Calculated properties

We ran r²SCAN+U on CdCoTc<sub>2</sub>O<sub>6</sub> (R-3) and found that its conventional cell volume (hexagonal axes) is 696.6 Å³ and its number of atoms in the cell is 60. We ran PET-OMAD-S+D3(BJ) (machine-learned potential) on In<sub>2</sub>Te<sub>5</sub> (Cmc2<sub>1</sub>) and found that its conventional cell volume is 860.0 Å³ and its number of formula units Z is 4.